Simulation summary

LuSiTi (No. 129), lattice fixed to that of LuTiGe / PBEsol / density of states within about 0.2 eV of the Fermi level: 0.899 states/eV per atom / Drude plasma energy (mean over directions): 2.672 eV / Drude plasma energy (in the basal plane): 3.006 eV / Drude plasma energy (along c): 1.828 eV / resistivity times mean free path, ρλ (mean over directions): 18.92 10⁻¹⁶ Ω m² / resistivity times mean free path, ρλ (in the basal plane): 15.05 10⁻¹⁶ Ω m²
B<sub>2</sub>Nb<sub>3</sub> (No. 127) / r²SCAN / plasma energy: 4.7 eV / root mean square Fermi speed: 0.63 ×10⁶ m/s / states of both spins at Fermi level: 0.27 per eV per atom / electron phonon coupling lambda: 0.21 / transport electron phonon coupling: 0.20 / phonon energy below which half of the transport coupling lies: 29 meV
BeLu<sub>2</sub>O<sub>6</sub>Si (No. 14) / r²SCAN / density: 8.72 g/cm³ / energy above competing phases: 217 meV/atom / cohesive energy: 6.69 eV/atom
SSe<sub>3</sub>TiW (No. 156) / LDA / density of states within about 0.2 eV of the Fermi level: 0.336 states/eV per atom
CaNi<sub>4</sub>Sn<sub>2</sub> (No. 140) / r²SCAN / mean Bader basin volume (Ca): 13.9 Å³ / mean Bader basin volume (Ni): 14.4 Å³ / mean Bader basin volume (Sn): 21.1 Å³
a-Si<sub>36.5</sub>Zr<sub>5</sub>O<sub>10</sub>N<sub>48.6</sub> / r2SCAN+rVV10 (remark: a learned potential made the glass; this method failed its lab check; its conductivities tend to be low) / Allen-Feldman thermal conductivity (100 K): 0.422 W/(m K) / Allen-Feldman thermal conductivity (150 K): 0.670 W/(m K) / Allen-Feldman thermal conductivity (200 K): 0.864 W/(m K) / Allen-Feldman thermal conductivity (250 K): 1.01 W/(m K) / Allen-Feldman thermal conductivity (400 K): 1.28 W/(m K) / Allen-Feldman thermal conductivity (500 K): 1.37 W/(m K)
MnTe<sub>2</sub> (No. 166), (0001) in-plane biaxial strain of -2.4% / r2SCAN+rVV10 / density of states within about 0.2 eV of the Fermi level: 0.420 states/eV per atom / spin polarisation near the Fermi level: 66.54 % / largest spin moment on one atom: 3.615 μB / energy relative to the unstrained cell: 7.098 meV/atom / mean in-plane stress, positive in tension: -1.696 GPa [experiment: unstrained MnTe2 (pyrite, Pa-3): ordered moment = 5 μB (for Mn)]
NaLi3Ge2 (Pnma), (001) surface, ending in Na over Ge / r²SCAN / work function: 3.12 eV
O<sub>6</sub>Ta<sub>2</sub>Zn(100) (No. 44), 5.6 Å slab / PBEsol / surface electron affinity: 3.08 eV
TbCo2Ge2 (I4/mmm) / r²SCAN / mean spins with what they induce (Co): 0.80 μB
monoclinic BaLaAlTe4 (P21/m), (011) surface plane, Te-terminated, with Ba, Te and Te beneath / r2SCAN+rVV10 / tensile surface stress averaged over directions: 0.6 N/m
Al<sub>3</sub>Ba<sub>2</sub>In<sub>4</sub>Zn (No. 115) / r²SCAN / field gradient Vzz (Ba): 3.62 ×10²¹ V/m² / field gradient's asymmetry (Ba): 0.42 / quadrupole coupling size (Ba): 20.7 MHz / highest NQR line (Ba): 10.6 MHz / field gradient Vzz (Zn): -3.58 ×10²¹ V/m² / field gradient's asymmetry (Zn): 0.00